First-principles data

## Sr3Rh3Sn in Cmcm
r²SCAN results
unscreened plasma energy of free electrons: 2.66 eV
least unscreened plasma energy over polarisations: 1.64 eV
lowest plasmon: 10.23 eV
plasmonic quality −ε1/ε2 at 633 nm: 0.05
sunlight absorbed by an opaque piece: 46 %
daylight through a 10 nm film: 31 %

## HfNb2Zn6 in R-3m
r²SCAN results
unscreened plasma energy of free electrons: 2.91 eV
least unscreened plasma energy over polarisations: 2.27 eV
lowest plasmon: 16.41 eV
sunlight absorbed by an opaque piece: 47 %
daylight through a 10 nm film: 23 %
width of hyperbolic range: 0.00 eV

## Mg5Ag4Zn in P4/mmm
r²SCAN results
unscreened plasma energy of free electrons: 7.55 eV
least unscreened plasma energy over polarisations: 7.04 eV
lowest plasmon: 8.75 eV
plasmonic quality −ε1/ε2 at 633 nm: 1.4
sunlight absorbed by an opaque piece: 18 %
daylight through a 10 nm film: 21 %

## TiSbS2 in C2/c
r²SCAN results
unscreened plasma energy of free electrons: 4.82 eV
least unscreened plasma energy over polarisations: 3.86 eV
lowest plasmon: 7.69 eV
plasmonic quality −ε1/ε2 at 633 nm: 0.51
sunlight absorbed by an opaque piece: 42 %
daylight through a 10 nm film: 45 %